DFT results

Crystal  Space group  Method  Result
Sc3Ga2N5  I4/mmm  GGA-PBEsol  volume of the unit cell 212.3 Å³; number of atoms in the cell 20
GaAlSb2  No. 160  GGA-PBEsol  cell volume V (hexagonal axes) 346.3 Å³; number of atoms in the cell 12
Mn2VCl6  No. 162  GGA-PBE  cell volume (9 atoms) 234.5 Å³
NbTiN2  No. 174  SevenNet-l3i5 (machine-learned potential)  volume of the conventional unit cell 135.7 Å³; number of atoms in the cell 12; volume per atom 11.31 Å³
RbCuO2  Cmcm  r2SCAN+U  cell volume (16 atoms) 310.6 Å³
TaNb2W3C5  Cm  PET-OMAD-S (machine-learned potential)  unit-cell volume 246.8 Å³; number of formula units Z 2
YAl3O6  No. 146  PET-OMAD-S (machine-learned potential)  unit cell volume (hexagonal axes, Z = 3) 289.0 Å³
SnMo4S8  No. 216  r²SCAN  cell volume V 979.7 Å³; number of atoms in the cell 52; volume per atom 18.84 Å³
Rb2NaYI6  No. 225  r2SCAN+rVV10  volume of the conventional unit cell 1756 Å³; number of atoms in the cell 40; volume per atom 43.90 Å³
NiCoAl2  No. 160  PET-OMat-S (machine-learned potential)  volume of the conventional unit cell (hexagonal axes, 12 atoms) 154.1 Å³
NaLiTaNbO6  No. 146  PET-OMat-S (machine-learned potential)  conventional cell volume (hexagonal axes, 30 atoms) 355.6 Å³
GdAgGe  No. 189  BLYP  cell volume V 205.7 Å³; number of formula units Z 3
ReNi2  Cmcm  r²SCAN  unit cell volume (12 atoms) 141.1 Å³
cubic RbMgCl3  -  r²SCAN  cell volume V (5 atoms) 125.4 Å³; volume per atom 25.08 Å³
ZrZn2Si  No. 123  optB88-vdW  cell volume V (Z = 1) 64.36 Å³
BiRuO3  Pm-3m  r²SCAN  conventional cell volume 61.94 Å³; number of formula units Z 1